DFT results

Formula	Space group	Functional	Lattice constant a [angstrom]	Unit-cell edge length c [angstrom]	Mass density [g/cc]	Mean NN distance [angstrom]
Ba$_{2}$AuInO$_{4}$	P4/mmm, no. 123	DFT (r2SCAN)	4.162	8.547	7.296	2.239